{"formula": "TiMo2AlC2", "sg": "No. 194", "xc": "r²SCAN", "intraband plasma frequency Ω_p [eV]": 3.3, "RMS Fermi speed [×10⁶ m/s]": 0.32, "spin-summed Fermi-level DOS [per eV per atom]": 0.50, "λ_ep": 0.57, "transport electron-phonon coupling constant": 0.60, "phonon energy at which the cumulative transport electron-phonon coupling reaches half its total [meV]": 24}